DFT results

With HSE06 hybrid DFT, we obtain for hexagonal yttrium trihydroxide in P6₃/m, hexagonal a calculated least direct gap of 5.59 eV. With r2SCAN+rVV10, we obtain for P6222 TaGe2(0001) on Fm-3m Au(111) a work of separation of 2.47 J/m², a shortest distance across of 2.66 Å and a contact potential of -0.723 eV. With r2SCAN meta-GGA, we obtain for Sr2Ag3Zn in Fmmm an interband ε2 (3 eV) of 4.4 and an interband ε2 (5 eV) of 3.2. Calculations on Ba₂O₈Zr₃ in C2/m, monoclinic with r2SCAN meta-GGA yield a nearest neighbours (Zr–O) of 2.06 Å and a nearest neighbours (Ba–O) of 2.59 Å. With MACE-MPA-0 (machine-learned potential), we obtain for Bi₂CoHf₃ScZr₂ in Ama2, orthorhombic a bulk modulus of 105 GPa. Calculations on N₂SrZr in I4₁/amd, tetragonal with r2SCAN meta-GGA yield a hole mass (in the ab plane) of 1.2 m_e and a hole mass (along c) of 0.53 m_e. With r2SCAN+rVV10, we obtain for TiSeS in P2/m a mean Bader charge (Ti) of 1.78 e, a mean Bader charge (Se) of -0.81 e and a mean Bader charge (S) of -0.97 e. Calculations on MnS₂ (manganese disulphide) in Pnnm, orthorhombic with r2SCAN meta-GGA yield a states at the Fermi level per eV per atom of its element (Mn 3d) of 0.19 and a states at the Fermi level per eV per atom of its element (S 3p) of 0.25. Calculations on a (101̄0)-oriented surface of F₆LiOs in R3̄, rhombohedral (slab thickness = 4.6 Å) with r2SCAN meta-GGA yield a surface energy of 0.23 J/m2. With r2SCAN meta-GGA, we obtain for AlAuLu in P6̄2m, hexagonal a permittivity at 633 nm (ε1) of -2.1 and a permittivity at 633 nm (ε2) of 21. With r2SCAN and r2SCAN+rVV10, we obtain for Sr4Bi2O in P21/m an electronic permittivity of 8.96, an ionic permittivity of 9.71, a refractive index of 2.99, a birefringence of 0.161, a reflectance below the gap of 0.249 and an electronic polarisability of 41.1 Å³ per formula unit. With HSE06 with spin–orbit coupling, we obtain for hole carriers in C₂H₆N₄NaO₄P in C2/c, monoclinic (remark: The holes are so heavy that they may hop rather than move in bands, which the calculation assumes) a Seebeck coefficient at 300 K (doping 1e+18 per cm³) of 722 μV/K, a Seebeck coefficient at 300 K (doping 1e+19 per cm³) of 523 μV/K, a Seebeck coefficient at 300 K (doping 1e+20 per cm³) of 324 μV/K and a Seebeck coefficient at 300 K (doping 1e+21 per cm³) of 123 μV/K.